Calculated properties

crystal	space group	case	theory	remark	result	experiment
1T-HfSe2	P-3m1	interstitial Li	HSE06 hybrid DFT	-	transition level ε(1+/0) measured from the VBM 1.16 eV; transition level ε(1+/0) measured down from the CBM 0.01 eV	-
La2OSe2	Ibam	substitutional antimony impurity at the selenium site (SbSe), site fraction 1/12	DFT (PBEsol)	-	net μ_spin per cell 1 Bohr magnetons; highest spin magnetic moment among all atomic sites 0.216 Bohr magnetons	-
CsAgH2	I-42d	-	r2SCAN meta-GGA	-	highest phonon frequency ω_max 1480 1/cm; mean phonon frequency 372 1/cm; Debye temperature from the mean phonon frequency 713 K; largest phonon band gap 874 1/cm; ZPVE 69.1 meV per atom; constant-volume specific heat (Cv, 298 K) 0.319 J g⁻¹ K⁻¹	-
Ba6IrPt2	R-3	-	r2SCAN meta-GGA	-	mean Bader effective charge QB of Ba 0.90 e; mean Bader effective charge QB of Ir -1.97 e; mean Bader effective charge QB of Pt -1.66 e	-
BaLaAs2Se6	P21/c	-	HSE06 hybrid DFT	-	calculated band-gap energy 1.7 eV	-
chalcopyrite CdSnP2	I-42d	electrons	HSE06 + SOC	-	S (300 K, doping 1e+18 cm⁻³) -196 μV K⁻¹; S (300 K, doping 1e+19 cm⁻³) -64 μV K⁻¹	-
AgAlO6Si2	C2/c	Al 2p3/2	HSE06 hybrid DFT	-	binding energy relative to the valence band maximum 72.00 eV	-
Ag7Cd4Ge4LiS16	P1	-	r²SCANh	-	density ρ 4.59 g/cm³; formation energy ΔEcp relative to the most competing phases 4 meV per atom	-
Ag2LaO4	C2/c	-	r2SCAN meta-GGA	-	rms vibrational amplitude of O in the a direction at 298 K 0.093 angstrom; rms displacement of O along the b axis at 298 K 0.079 angstrom; √⟨u_c²⟩ of O at 298 K 0.091 angstrom	-
GaRbSi7Te12	P1	-	HSE06 hybrid DFT	-	calculated smallest direct band-gap energy Eg,dir 2.48 eV; calculated band gap including spin-orbit coupling 2.43 eV; density ρ 3.24 g/cm³; formation energy ΔEcp relative to the most competing phases 28 meV per atom	-
SrTe	P63/mmc	-	r²SCAN shifted to the HSE06 gap + SOC	-	zero-frequency electronic refractive index 2.31; high-frequency dielectric constant 5.33; optical constant n at 589 nm 2.48; optical birefringence (λ → ∞) 0.033; birefringence at 589 nm 0.030; energy at which direct absorption first reaches 1 per micrometre 2.90 eV	SrTe (Fm-3m): refractive index = 2.408 (at 589 nm)
MnFeNi10	C2/m	-	DFT (PBEsol)	without LO-TO splitting	highest-frequency Γ mode without LO–TO splitting 308 1/cm	-
AuLa4NaO8	Cmmm	-	r2SCAN meta-GGA	-	hole effective mass along c 2.3 m_0; hole effective mass along the a axis 2.3 m_0	-
CsFH	I4/mmm	-	r²SCAN+rVV10	-	energy above the ground-state hull 36 meV per atom; cohesive energy per atom 3.24 eV per atom; density ρ 3.83 g/cm³	-
BiO2	Pmc21	-	r2SCAN meta-GGA	signs depend on the cell's orientation	piezoelectric polarisation per unit strain, e15 -0.12 C/m²; piezoelectric polarisation per unit strain, e24 0.17 C/m²; piezoelectric polarisation per unit strain, e31 -0.29 C/m²; piezoelectric polarisation per unit strain, e32 0.17 C/m²; piezoelectric polarisation per unit strain, e33 -0.29 C/m²	-
Au5Zn	P-62m	-1.5% uniaxial strain along [0001], other dimensions held	PET-OMat-S (machine-learned potential)	-	E_strain 2.194 meV per atom; uniaxial tensile stress (negative in compression) -2.699 GPa	-
BaIn6Sr	Pmm2	-	r2SCAN meta-GGA	-	Fermi-level density of states 0.37 per eV per atom	-
Ag2Ca5Sb	I4/mcm	-	r2SCAN meta-GGA	-	electric field gradient Vzz at Ag -3.56 ×10²¹ V/m²; asymmetry parameter of the electric field gradient at Ag 0.14; electric field gradient Vzz at Sb 1.75 ×10²¹ V/m²; asymmetry parameter of the electric field gradient at Sb 0.00; abs(CQ) for Sb 23.0 MHz; highest Sb NQR frequency 6.91 MHz	-
Ca2Cl2O3Si	I4/m	-	HSE06 hybrid DFT	-	calculated band-gap energy 6.7 eV	-
CuF6Li2Ni	P21/c	-	r²SCAN+U	-	electron effective mass m* 13.00 m_0	-
BaHO2V	P4/mmm	neutral oxygen self-interstitial (O_i), 30-atom simulation cell	rMS-RPBEl	-	near-Fermi-level density of states (DOS, window half-width ≈ 0.4 eV) 0.255 states/eV per atom; spin polarisation in the vicinity of the Fermi level 99.92 %; net μ_spin per cell 12 Bohr magnetons; highest spin magnetic moment among all atomic sites 1.851 Bohr magnetons	-
BaFLaS2	P4/nmm	-	PET-MAD-S 1.6+D3(BJ) (machine-learned potential)	-	bulk modulus K 53 GPa	-
Fe5Ta3	Cmmm	-	PET-OMat-S (machine-learned potential)	-	volume per atom 13 A^3/atom	-
Al2CaSSe3	Ccc2	-	PET-OMAD-S (machine-learned potential)	-	volume per atom 24 A^3/atom	-
Sr3Ca3CuNi4O15	C2	-	HSE06 hybrid DFT	-	calculated band-gap energy 2.0 eV	-
IrV3O9	C2/c	N on O's site, site 8f at 0.1 0.39 0.91, in the growth that favours it most	r²SCAN with HSE06 band edges	-	E_form at the VBM (q = -1) 4.14 eV	-
HgMgS2	P3m1	temperature: 300 K	r2SCAN meta-GGA	-	grain-interior phonon thermal conductivity parallel to a at 100 nm grain size 3.5 W/(m·K); intragranular κ_lat along the b axis (grain size 100 nm) 3.5 W/(m·K); κL ∥ c (within one 100 nm grain) 0.94 W/(m·K)	-
Ba4KNp3O12	Im-3m	-	r2SCAN meta-GGA	-	volume per atom 17 A^3/atom	-
C26H16F8P2	P-1	-	r²SCAN + SOC	-	hole-band spin splitting 0.00 meV; coefficient α of the SOC-induced valence-band spin splitting 0.00 eV Å; spin splitting ΔCB 0.00 meV; spin-splitting parameter α of the conduction band 0.00 eV Å	-
CuSc2B4O10	P21/c	-	r²SCAN+U	-	maximum local spin magnetic moment μ_spin within a sphere 0.71 Bohr magnetons; average spin splitting in the highest 1 eV of occupied states 0.023 eV; mean spin splitting ⟨ΔEs⟩ of the empty bands (lowest 1 eV) 0.004 eV; energy difference E_non-AM − EAM between the most stable non-altermagnetic and altermagnetic orders 0.1 meV per magnetic atom	-
Sc3Se2Si	C2/c	-	r2SCAN meta-GGA	-	elastic stiffness constant C46 17.8 GPa	-
AgCNS	Pnnm	biaxially strained by +1.5% in the (001) plane, cell otherwise fixed	HSE06 hybrid DFT	-	mean distance to the closest neighbouring atom 1.548 angstrom; shortest bond length from C to its first coordination sphere 1.158 angstrom; largest C–ligand distance in the first coordination shell 1.158 angstrom	-